DFT results

| Compound | Space group | Functional | Remark | Bulk/shear modulus ratio | Longitudinal sound velocity v_L [km s⁻¹] | Transverse speed of sound [km s⁻¹] | Average sound velocity [km s⁻¹] | Debye temperature (Θ_D) [K] | Lower limit of lattice thermal conductivity [W/mK] | expt. |
|---|---|---|---|---|---|---|---|---|---|---|
| Ge2Pt7Sb | I4/mmm, #139 | DFT-r2SCAN | metallic, and in good metals electrons carry most of the heat | 3.81 | 4.07 | 1.79 | 2.02 | 236 | 0.65 | - |
| Ca2MgPd3Sn4 | P-4m2, #115 | DFT-r2SCAN | metallic, and in good metals electrons carry most of the heat | 4.06 | 3.85 | 1.66 | 1.87 | 196 | 0.49 | - |
| Mg2Sr2Zn | C2/c, #15 | DFT-r2SCAN | metallic, and in good metals electrons carry most of the heat | 2.15 | 3.67 | 1.96 | 2.19 | 207 | 0.42 | - |
| V2MoSi | Ama2 | DFT-r2SCAN | metallic, and in good metals electrons carry most of the heat | 1.75 | 7.57 | 4.31 | 4.79 | 602 | 1.6 | - |
| HoRh4B4 | P42/nmc | DFT-r2SCAN | metallic, and in good metals electrons carry most of the heat | 2.41 | 6.22 | 3.21 | 3.60 | 474 | 1.4 | longitudinal speed of sound 5.4 km/s (polycrystal, ultrasonic pulse echo) |
| AgCa2Ge4Pd3 | P-4m2, #115 | DFT-r2SCAN | metallic, and in good metals electrons carry most of the heat | 3.81 | 4.28 | 1.89 | 2.13 | 237 | 0.62 | - |
| ordered SrMg0.5Zn1.5Au2 | P-4m2, #115 | DFT-r2SCAN | metallic, and in good metals electrons carry most of the heat | 4.55 | 3.11 | 1.28 | 1.45 | 155 | 0.40 | - |
| Ca2Pt3Si5 | Ibam, #72 | DFT-r2SCAN | metallic, and in good metals electrons carry most of the heat | 2.56 | 5.08 | 2.58 | 2.89 | 333 | 0.85 | - |